DFT results

r2SCAN+rVV10 gives Cu16Hg7RhSi8Te24S8 [Cm] a total spin moment of 0.00 μB per formula unit.
r2SCAN predicts that Ca6Mg2P [Fm-3m] has a total magnetic moment of 0.65 μB per formula unit.
WC gives MnRhPtAl [F-43m] (remark: another spin order may be lower) a total magnetic moment per formula unit of 4.54 μB.
r2SCAN+rVV10 predicts that tetragonal PbCsCl$_3$ [I4/mcm] has a total spin moment per formula unit of 0.00 μB.
r2SCAN gives orthorhombic Ni$_4$Mg$_4$Pu$_3$ [Immm] (remark: the magnetic order is undecided) a magnetic moment of 0.00 μB per formula unit.
N12 predicts that tetragonal SnCrCu$_2$S$_4$ [P-42m] (remark: another spin order may be lower) has a total magnetic moment per formula unit of 3.82 μB.
HSE06 gives tetragonal Ru$_2$MnHf [P4/mmm] a magnetic moment of 3.54 μB per formula unit.
r2SCAN predicts that CaFe2B6 [Immm] has a magnetic moment per formula unit of 0.00 μB.
HSE12 gives rhombohedral Cu$_4$Fe$_3$ [R3] (remark: doubtful: the cells may be in different spin or electronic states, so their differences needn't come from the stated change; another spin order may be lower) a magnetic moment of 9.42 μB per formula unit.
r2SCAN+rVV10 predicts that orthorhombic FeTlBr$_3$ [Pnma] (remark: other calculations of this phase find no net moment) has a magnetic moment of 4.0 μB per formula unit.
r2SCAN+U predicts that monoclinic V$_2$CuCs$_2$O$_8$ [P2$_1$] (remark: the magnetic order is undecided) has a total magnetic moment per formula unit of 1.00 μB.
r2SCAN+rVV10 gives orthorhombic InCa$_2$SbTe$_4$ [Cmmm] a net magnetic moment of 0.00 μB/formula unit.
LDA gives cubic Co$_2$ReSi [Fm-3m] (remark: another spin order may be lower) a net magnetic moment of 0.84 μB/formula unit.
r2SCAN predicts that SrZnO2 [Pnma] has a total spin moment per formula unit of 0.00 μB.
r2SCAN+rVV10 predicts that monoclinic SeAtI [Cm] has a net moment per formula unit of 0.00 μB.
WC predicts that cubic Zn$_2$RuRh [Fm-3m] (remark: another spin order may be lower) has a total spin moment of 0.84 μB/formula unit.
r2SCAN predicts that monoclinic NiFeAs$_4$ [P2/m] has a net magnetic moment of 0.00 μB per formula unit.
HSE06 predicts that tetragonal FeSrN [P4/nmm] (remark: another spin order may be lower) has a total magnetic moment per formula unit of 3.15 μB.
r2SCAN gives TaNi2Al5 [I4/mmm] a magnetic moment per formula unit of 0.00 μB.
r2SCAN gives L21 AlFeCo$_2$ a magnetic moment of 5.08 μB per formula unit.
r2SCAN+U predicts that orthorhombic CrNiNa$_2$F$_7$ [Imma] (remark: the magnetic order is undecided) has a net moment of 1.00 μB/formula unit.
v2-sregTM gives tetragonal Ni$_3$Pt$_2$V$_3$Mn$_2$ [P4/mmm] (remark: another spin order may be lower) a net magnetic moment of 7.71 μB/formula unit.
r2SCAN gives rhombohedral Co$_3$NbHf$_2$ [R-3m] a net moment per formula unit of 0.00 μB.
r2SCAN predicts that tetragonal Mn$_2$NaGe$_2$ [I4/mmm] has a net magnetic moment of 0.00 μB/formula unit.